{"compound": "ordered BaTe₀.₅S₀.₅", "space_group": "R-3m, No. 166", "method": "r2SCAN+rVV10", "S_vib(50 K) [J/(mol K)]": 15.4, "S_vib(100 K) [J/(mol K)]": 39.0, "S_vib(200 K) [J/(mol K)]": 69.8, "S_vib(298 K) [J/(mol K)]": 89.0, "S_vib(600 K) [J/(mol K)]": 123.4, "S_vib(1000 K) [J/(mol K)]": 148.8}
{"compound": "ScAl3", "space_group": "R-3m", "measured": "ScAl3 (Pm-3m): density 3.032 g/cm³ (X-ray density)", "method": "r2SCAN", "convex hull distance ΔE_hull [meV per atom]": 26, "cohesive energy per atom [eV/atom]": 4.16, "electronic density of states at the Fermi level N(EF) [per eV per atom]": 0.29, "unenhanced Sommerfeld coefficient γ [mJ/(mol K²)]": 2.76, "density [g/cm3]": 3.05}
{"compound": "Mo₂AlC", "space_group": "R-3m, No. 166", "system": "lattice fixed to that of Ti₂AlC", "method": "PBEsol+DMFT", "Sommerfeld parameter γ [mJ/(mol K²)]": 13.468}
{"compound": "AcURu2", "space_group": "R-3m", "method": "r2SCAN", "convex hull distance ΔE_hull [meV per atom]": 0.0, "cohesive energy per atom [eV/atom]": 5.76, "electronic density of states at the Fermi level N(EF) [per eV per atom]": 0.64, "unenhanced Sommerfeld coefficient γ [mJ/(mol K²)]": 6.00, "density [g/cm3]": 11.32, "heat of formation with spin-orbit effects included [eV/atom]": -0.395}
{"compound": "RbZn₂(BO₃)Cl₂", "space_group": "R32, No. 155", "method": "r2SCAN", "S_vib(50 K) [J/(mol K)]": 41.4, "S_vib(100 K) [J/(mol K)]": 100.8, "S_vib(200 K) [J/(mol K)]": 191.7, "S_vib(298 K) [J/(mol K)]": 256.5, "S_vib(600 K) [J/(mol K)]": 389.7, "S_vib(1000 K) [J/(mol K)]": 496.8}
{"compound": "YCo₃H₂", "space_group": "R-3m, No. 166", "method": "r2SCAN", "convex hull distance ΔE_hull [meV per atom]": 201, "cohesive energy per atom [eV/atom]": 4.03, "electronic density of states at the Fermi level N(EF) [per eV per atom]": 0.27, "unenhanced Sommerfeld coefficient γ [mJ/(mol K²)]": 3.78, "density [g/cm3]": 6.90}
{"compound": "Y₆BiSb₃Te₂", "space_group": "C2/m, No. 12", "method": "r2SCAN+rVV10", "convex hull distance ΔE_hull [meV per atom]": 2, "cohesive energy per atom [eV/atom]": 4.95, "electronic density of states at the Fermi level N(EF) [per eV per atom]": 0.32, "unenhanced Sommerfeld coefficient γ [mJ/(mol K²)]": 8.9, "density [g/cm3]": 6.36, "heat of formation with spin-orbit effects included [eV/atom]": -1.448}
{"compound": "La2YMgN", "space_group": "P4/mmm", "method": "r2SCAN+rVV10", "convex hull distance ΔE_hull [meV per atom]": 108, "cohesive energy per atom [eV/atom]": 4.64, "electronic density of states at the Fermi level N(EF) [per eV per atom]": 0.83, "unenhanced Sommerfeld coefficient γ [mJ/(mol K²)]": 9.80, "density [g/cm3]": 5.16}
{"compound": "NiAuSn2", "space_group": "P-3m1", "method": "PBEsol+DMFT", "Sommerfeld parameter γ [mJ/(mol K²)]": 4.764}
{"compound": "melilite-type Eu₂MgSi₂O₇", "method": "r2SCAN", "CV,m at 50 K [J/(mol K)]": 46, "CV,m at 100 K [J/(mol K)]": 98, "CV,m at 200 K [J/(mol K)]": 168, "CV,m at 298 K [J/(mol K)]": 211, "CV,m at 600 K [J/(mol K)]": 266, "CV,m at 1000 K [J/(mol K)]": 287}
{"compound": "Pt2TiO6", "space_group": "P-31m", "method": "r2SCAN, quasi-harmonic to first order, at constant pressure, with the electrons' part, if any", "r2SCAN isobaric heat capacity at 300 K [J/(mol K)]": 162.9}
{"compound": "Ru₂NbGe", "space_group": "I4/mmm, No. 139", "method": "r2SCAN", "convex hull distance ΔE_hull [meV per atom]": 40, "cohesive energy per atom [eV/atom]": 6.10, "electronic density of states at the Fermi level N(EF) [per eV per atom]": 0.41, "unenhanced Sommerfeld coefficient γ [mJ/(mol K²)]": 3.84, "density [g/cm3]": 10.39}
{"compound": "Hf₆ZnSn₂", "space_group": "P-62m, No. 189", "method": "r2SCAN", "convex hull distance ΔE_hull [meV per atom]": 0.0, "cohesive energy per atom [eV/atom]": 5.46, "electronic density of states at the Fermi level N(EF) [per eV per atom]": 0.69, "unenhanced Sommerfeld coefficient γ [mJ/(mol K²)]": 14.76, "density [g/cm3]": 11.94, "heat of formation with spin-orbit effects included [eV/atom]": -0.331}
{"compound": "Sc₅Mg₄Ni", "space_group": "P4/mmm, No. 123", "method": "r2SCAN", "convex hull distance ΔE_hull [meV per atom]": 24, "cohesive energy per atom [eV/atom]": 3.28, "electronic density of states at the Fermi level N(EF) [per eV per atom]": 0.79, "unenhanced Sommerfeld coefficient γ [mJ/(mol K²)]": 18.6, "density [g/cm3]": 2.90}
{"compound": "V₂WSi₆ (001)", "space_group": "C222, No. 21", "system": "6.4 Å thin film", "method": "PBEsol+DMFT", "Sommerfeld parameter γ [mJ/(mol K²)]": 34.263}
{"compound": "BeCN2", "space_group": "Cmc21", "method": "r2SCAN, harmonic, at constant volume", "harmonic heat capacity CV at 298 K (r2SCAN) [J/(mol K)]": 42.8}